Computed values

PBEsol predicts that MgCaZn3O5 [Imm2] has a conventional cell volume (20 atoms) of 254.7 Å³ and a volume per atom of 12.73 Å³.

r2SCAN predicts that rhombohedral Cl6 Cs1 I1 [R-3] has a conventional cell volume (hexagonal axes, Z = 3) of 754.3 Å³.

r2SCAN gives monoclinic Pd3 S4 Se2 [C2/c] a conventional cell volume (Z = 4) of 816.5 Å³.

r²SCAN+rVV10 gives γ-indium sesquiselenide a conventional cell volume of 868.5 Å³, a number of atoms in the cell of 30 and a volume per atom of 28.95 Å³.

PBEsol predicts that rhombohedral Cd4 Hg1 S4 Se1 [R3m] has a conventional cell volume (hexagonal axes) of 764.7 Å³ and a number of formula units Z of 3.

r²SCAN+rVV10 gives Y4Th3Te12 [Cm] a conventional cell volume (Z = 2) of 1407 Å³.

PBE gives rhombohedral Ag6 Bi1 Sb1 Se6 [R3] a conventional cell volume (hexagonal axes) of 1083 Å³ and a number of formula units Z of 3.

r2SCAN gives tetragonal Al1 Ir1 Ta1 Tc1 [P42/mmc] a conventional cell volume of 119.0 Å³ and a number of atoms in the cell of 8.

PET-OMat-S+D3(BJ) (machine-learned potential) gives monoclinic bismuth tungsten oxide [C2/m] a conventional cell volume of 507.1 Å³, a number of atoms in the cell of 36 and a volume per atom of 14.09 Å³.

PBEsol+D3 gives trigonal Pb5 Si1 Sn2 [P3m1] a conventional cell volume of 284.5 Å³ and a number of atoms in the cell of 8.

PBEsol predicts that tetragonal Al2 Ge1 O1 [I-42d] has a conventional cell volume (16 atoms) of 251.7 Å³.

SCAN gives wurtsalt ZnZrN2 a conventional cell volume of 49.00 Å³ and a number of atoms in the cell of 4.

r2SCAN gives trigonal Pd3 Rh2 Sc4 [P-3m1] a conventional cell volume of 151.8 Å³ and a number of formula units Z of 1.

OFR2 gives trigonal Al1 Fe4 Ge1 [P3m1] a conventional cell volume (6 atoms) of 68.04 Å³.

PBEsol predicts that ilmenite-type CuVO3 [R-3] has a conventional cell volume (hexagonal axes) of 292.1 Å³ and a number of atoms in the cell of 30.

HSE06+D3(BJ) gives rhombohedral La2 S1 Te2 [R-3m] a conventional cell volume (hexagonal axes, 15 atoms) of 495.1 Å³.